Simulation summary

V3AlH3 (space group Pm-3n, cubic) | DFT (r2SCAN) | H quadrupolar asymmetry parameter ηQ: 0.00 | magnitude of CQ(H): 0.039 MHz | highest zero-field quadrupole resonance frequency of the H nuclei: 0.030 MHz
BaAuAl2 (space group R-3m, rhombohedral) | DFT (r2SCAN) | Ba quadrupolar asymmetry parameter ηQ: 0.00 | principal component of the electric field gradient at the aluminum site: 1.86 ×10²¹ V/m² | Al quadrupolar asymmetry parameter ηQ: 0.00